DFT results

(0 1 1) La4Pd3Ga surface (space group Pmm2, orthorhombic), outermost layer La, subsurface Ga and, on the other side, outermost layer La, subsurface Pd, Pd, La and La | DFT (r2SCAN) | γ_avg 1.13 J m⁻² | isotropic part of the mean tensile surface stress 0.2 N/m
half-Heusler TbNiSb (space group F-43m, cubic) | DFT (r2SCAN) | Tb RMS displacement per axis at 298 K 0.071 angstrom | Ni RMS displacement per axis at 298 K 0.084 angstrom | Sb RMS displacement per axis at 298 K 0.070 angstrom
Mg6PdIn (space group P4/mmm, tetragonal) | DFT (r2SCAN) | shear modulus μ 23.3 GPa | elastic modulus (E) 61.0 GPa | ν 0.31 | mass per unit volume 3.80 g/cm^3 | B 53.7 GPa | universal elastic anisotropy (AU) 2.8
cubic ZrRh3 (110)/orthorhombic Sc2Se3 (001) | r2SCAN+rVV10 with HSE06 band edges (remark: this method failed a lab check: a barrier's change between two metals on one substrate) | electron Schottky barrier 0.31 eV | hole Schottky barrier 0.94 eV
Cu4HfTe4 (space group I-42m) | DFT (r2SCAN) | shear modulus μ 29 GPa | elastic modulus (E) 74 GPa
Li3AsO4 (space group P-43n, cubic), +3% biaxial strain in the (001) plane | HSE06+BSE | binding energy of the lowest Q = 0 exciton 1.062 eV | reflectivity at 589 nm 7.824 % | refractive index at 589 nm 1.777
ordered Hg0.5Cd0.5Te (space group R3m, rhombohedral) | HSEsol | calculated Eg^dir 0.54 eV | calculated energy gap including spin-orbit interaction 0.24 eV | mass per unit volume 6.95 g/cm^3 | energy relative to competing phases 3 meV/atom
PbThI6 (space group P-31c, trigonal) | r2SCAN shifted to the HSE06 gap + SOC | calculated absorption onset energy minus bandgap 0.19 eV | direct absorption onset at α = 10 μm⁻¹ 2.73 eV | 589 nm absorption coefficient due to k-conserving transitions 0.00 per μm | limiting efficiency of a 0.5-micrometre-thick solar cell based on the direct absorption spectrum 10.5 %